DFT results

According to r²SCAN, Al4Ga2PtY (P4/mmm) has a mean Bader charge (Y) of 1.66 e, a mean Bader charge (Pt) of -4.49 e, a mean Bader charge (Ga) of -2.03 e and a mean Bader charge (Al) of 1.72 e.

According to r²SCAN, Ga4SnZn (C2/m) has a mean Bader charge (Zn) of -0.06 e, a mean Bader charge (Ga) of -0.02 e and a mean Bader charge (Sn) of 0.12 e.

According to r²SCAN, Cu3Se3Sr (R-3) has a mean Bader charge (Sr) of 1.47 e, a mean Bader charge (Cu) of 0.42 e and a mean Bader charge (Se) of -0.91 e.

At the r2SCAN+rVV10 level, CsFSTl2 (P2_1/m) shows a mean Bader charge (Cs) of 0.84 e, a mean Bader charge (Tl) of 0.50 e, a mean Bader charge (S) of -1.02 e and a mean Bader charge (F) of -0.83 e.

According to r2SCAN+rVV10, PHF4 (P21/c) has a mean Bader charge (P) of 3.72 e, a mean Bader charge (H) of -0.47 e and a mean Bader charge (F) of -0.81 e.

At the r²SCAN level, Al3Fe4Si (P4/mmm) shows a mean Bader charge (Fe) of -1.22 e, a mean Bader charge (Al) of 1.48 e and a mean Bader charge (Si) of 0.43 e.

According to r2SCAN+rVV10, AgCaCl5Rb2 (Cmc2_1) has a mean Bader charge (Rb) of 0.86 e, a mean Bader charge (Ag) of 0.55 e, a mean Bader charge (Ca) of 1.60 e and a mean Bader charge (Cl) of -0.77 e.

According to r²SCAN, AlGaNiRu (F-43m) has a mean Bader charge (Ni) of -0.66 e, a mean Bader charge (Ru) of -1.75 e, a mean Bader charge (Ga) of 0.42 e and a mean Bader charge (Al) of 1.99 e.

According to r2SCAN+U, Ni15O28 (P1) has a mean Bader charge (Ni) of 1.52 e and a mean Bader charge (O) of -0.81 e.

According to r2SCAN+rVV10, C17H12MnNO4 (P-1) has a mean Bader charge (N) of -1.31 e, a mean Bader charge (H) of 0.06 e, a mean Bader charge (Mn) of 1.30 e, a mean Bader charge (C) of 0.25 e and a mean Bader charge (O) of -1.22 e.

At the r²SCAN level, NiPt3 (R-3m) shows a mean Bader charge (Ni) of 0.48 e and a mean Bader charge (Pt) of -0.16 e.

At the r²SCAN level, Y5Sc4 (I4/mmm) shows a mean Bader charge (Sc) of 0.10 e.

According to r²SCAN, Cu2IrZn (I-4m2) has a mean Bader charge (Ir) of -0.79 e, a mean Bader charge (Cu) of 0.16 e and a mean Bader charge (Zn) of 0.46 e.

At the r²SCAN level, Ag4Au5Al (P4/mmm) shows a mean Bader charge (Ag) of 0.21 e, a mean Bader charge (Au) of -0.57 e and a mean Bader charge (Al) of 2.01 e.

At the r2SCAN+rVV10 level, Cs4NiP2S8 (P-1) shows a mean Bader charge (Cs) of 0.82 e, a mean Bader charge (Ni) of 0.55 e, a mean Bader charge (P) of 1.63 e and a mean Bader charge (S) of -0.89 e.

According to r²SCAN, Pd8SSe2 (C2/m) has a mean Bader charge (Pd) of 0.07 e, a mean Bader charge (Se) of -0.11 e and a mean Bader charge (S) of -0.35 e.